We ran HSE06 + spin-orbit coupling on holes in La2ZrO5 in Pnma and found that its Seebeck coefficient at 900 K (doping 1e+18 per cm³) is 800 μV/K, its Seebeck coefficient at 900 K (doping 1e+19 per cm³) is 602 μV/K, its Seebeck coefficient at 900 K (doping 1e+20 per cm³) is 404 μV/K and its Seebeck coefficient at 900 K (doping 1e+21 per cm³) is 208 μV/K.
We ran DFT (r2SCAN) on K2Np3O8(TeO3)2 in P-1 and found that its energy above hull is 0.0 meV/atom, its cohesive energy is 5.23 eV/atom, its density is 5.95 g/cm³ and its formation energy with spin-orbit coupling is -2.429 eV/atom.
When BaV2O2F8 in P-1 (at 600 K) is calculated with r²SCAN+rVV10, the frequency below which heat is carried (50%) is 50 cm-1 and the frequency below which heat is carried (90%) is 630 cm-1.
We ran r²SCAN + spin-orbit coupling on conduction electrons in rhombohedral BaMg2(AsO4)2 in R-3 and found that its Seebeck coefficient at 300 K (doping 1e+18 per cm³) is -391 μV/K, its Seebeck coefficient at 300 K (doping 1e+19 per cm³) is -202 μV/K and its Seebeck coefficient at 300 K (doping 1e+20 per cm³) is -63 μV/K.
We ran DFT (r2SCAN) on orthorhombic Y2TiO5 in Pnma (at 600 K) and found that its cubic forces at classical thermal displacements percent of harmonic is 20, its four phonon percent of heat carrying phonons scattering is 6 and its tunnelling percent of conductivity is 20.
When tetragonal Ca2PdGa3Al4 in P-4m2 is calculated with DFT (r2SCAN), the resistivity times mean free path along worst axis is 41.1 ×10⁻¹⁶ Ω m².
When Cs2Ag2US4 in C2/m is calculated with r²SCAN+rVV10 shifted to the HSE06 gap, the computed onset above band gap is 0.27 eV, the onset of direct absorption at 10 per μm is 3.10 eV, the direct absorption at 589 nm is 0.00 per μm and the efficiency of an ideal solar cell 0.5 μm thick by direct absorption is 11.5 %.
We ran hybrid DFT (HSE06) on Cu3FeO6 in Cmmm and found that its computed least direct gap is 1.84 eV.
When Y12MgCu6 in Im-3 is calculated with DFT (r2SCAN), the bulk modulus is 55 GPa.
We ran DFT (r2SCAN) on the (110) surface of Ba5Ga in P4/mmm (5.8 Å film) and found that its density of states within about 0.2 eV of the Fermi level is 1.521 states/eV per atom.
We ran DFT-PBEsol on a (100)-oriented tetragonal Hf2Sn surface in I4/mcm (13.6 Å film) and found that its work function is 3.5 eV.
We ran DFT (r2SCAN) on rhombohedral Zr5CN4 in R-3m and found that its nearest neighbours (Zr–N) is 2.29 Å and its nearest neighbours (Zr–C) is 2.30 Å.
When C11H18O3S2 in C2 is calculated with r²SCAN+rVV10, the elastic constant (C44) is 4.4 GPa, the elastic constant (C55) is 6.2 GPa, the elastic constant (C66) is 4.0 GPa, the elastic constant (C15) is 1.4 GPa, the elastic constant (C25) is -2.5 GPa and the elastic constant (C35) is 0.5 GPa.
We ran DFT (r2SCAN) on trigonal KTlTeO3 in P-3 and found that its mean Bader charge (K) is 0.86 e, its mean Bader charge (Tl) is 0.74 e, its mean Bader charge (Te) is 2.15 e and its mean Bader charge (O) is -1.25 e.
We ran DFT (r2SCAN) on tetragonal NiPdAg in P4/nmm and found that its states at the Fermi level is 0.54 per eV per atom.
When rhombohedral La8P3Se4S in R-3m is calculated with r²SCAN+rVV10, the electrons per atom (filled shells, La 5d) is 2.0, the electrons per atom (filled shells, La 4f) is 0.2, the band centre from the Fermi level (filled shells, La 4f) is -2.44 eV, the electrons per atom (filled shells, P 3p) is 3.7, the band centre from the Fermi level (filled shells, P 3p) is -2.70 eV and the electrons per atom (filled shells, Se 4p) is 4.5.